First-principles data

| Crystal | Space group | Theory | Result |
|---|---|---|---|
| Sc2CuSi2 | C2/m | r²SCAN | cell volume V 330.6 Å³; number of formula units Z 4 |
| Na4Tl15Te20 | C2 | r2SCAN+rVV10 | cell volume V (Z = 2) 2546 Å³ |
| In2Se | P21/m | PET-MAD-S 1.6 (machine-learned potential) | cell volume V 161.6 Å³; number of formula units Z 2 |
| zinc blende SiGe | - | Tersoff (force field) | cell volume V (8 atoms) 170.2 Å³ |
| VRuRhZn | P4/nmm | r²SCAN | cell volume V 106.0 Å³; number of atoms in the cell 8 |
| Sc2Pd2PBiO2 | P4mm | PBEsol | cell volume V (Z = 1) 132.5 Å³ |
| Li2ZnBr2I2 | P1 | PET-MAD-S 1.6 (machine-learned potential) | cell volume V 216.4 Å³; number of atoms in the cell 7 |
| half-Heusler TmPdSb | - | r²SCAN | cell volume V (Z = 4) 282.6 Å³; volume per atom 23.55 Å³ |